| formula | space group | functional | remark | result |
|---|---|---|---|---|
| ZrNb2N3 | P-6m2 | PBEsol | - | volume of the unit cell 130.0 Å³; number of formula units Z 2 |
| wurtzite BN | - | PET-OMat-S (machine-learned potential) | - | volume of the unit cell 23.86 Å³; number of atoms in the cell 4 |
| ScSb3Ga4O12 | P2 | PBEsol | - | volume of the unit cell (Z = 1) 257.9 Å³ |
| tetragonal AlHf6P2 | P4/ncc | r2SCAN+rVV10 | - | volume of the unit cell 656.6 Å³; number of formula units Z 4; volume per atom 18.24 Å³ |
| monoclinic ordered In1.5Al1.5N2P | Cm | PET-OMat-S (machine-learned potential) | - | volume of the unit cell 382.5 Å³; number of atoms in the cell 24 |
| BaBr2·2H2O | C2/c | r2SCAN | - | volume of the unit cell (Z = 4) 577.4 Å³ |
| rhombohedral TaCu3SeS3 | R3m | r2SCAN | - | volume of the unit cell (hexagonal axes) 507.6 Å³; number of atoms in the cell 24 |
| orthorhombic Zn3Au4Y2 | Cmce | r2SCAN | - | volume of the unit cell (Z = 4) 684.0 Å³; volume per atom 19.00 Å³ |
| Fr2NiFeO4 | P21/m | r2SCAN+U | - | volume of the unit cell (Z = 2) 304.8 Å³ |
| tetragonal Au2FeSb | I4/mmm | r2SCAN | not the ground state | volume of the unit cell 145.9 Å³; number of atoms in the cell 8; volume per atom 18.24 Å³ |
| monoclinic SnGeSi4O12 | C2 | SevenNet-l3i5 (machine-learned potential) | - | volume of the unit cell (Z = 2) 510.8 Å³ |
| tetragonal ordered Ba0.5Ca0.5Sc4Ga5 | I4/mmm | r2SCAN | - | volume of the unit cell 819.2 Å³; number of atoms in the cell 40; volume per atom 20.48 Å³ |
| orthorhombic IrMgSi | Pnma | r2SCAN | - | volume of the unit cell (12 atoms) 184.3 Å³ |
| monoclinic Ta5SbAs3 | Cm | CHGNet 0.3.0 (machine-learned potential) | - | volume of the unit cell (18 atoms) 353.0 Å³; volume per atom 19.61 Å³ |
| FeCoBeAl | P4mm | r2SCAN | - | volume of the unit cell (4 atoms) 42.36 Å³ |
| cubic Cu4La3Si4 | I-43m | r2SCAN | doubtful: this method may have relaxed the cell to another structure than the given one | volume of the unit cell 429.9 Å³; number of atoms in the cell 22 |